Within r²SCAN, the Fe-Rh-Ir compound Fe₃RhIr₃ (P6₃/m, no. 176) is found to have a volume of the conventional unit cell (Z = 2) of 187.9 Å³.
the barium iridium oxide BaIrO₃ (P6₃/mmc, no. 194) was studied in OFR2, where its volume of the conventional unit cell equals 143.3 Å³ and its number of atoms in the cell equals 10.
Pd₆GeSi₂ (P6̄2m, no. 189) was studied in LAK, where its volume of the conventional unit cell equals 137.5 Å³ and its number of formula units Z equals 1.
the Ta-Ni-Al compound Ta₂NiAl₃ (P6₃/mmc, no. 194) was studied in LDA, where its volume of the conventional unit cell equals 170.0 Å³, its number of formula units Z equals 2 and its volume per atom equals 14.17 Å³.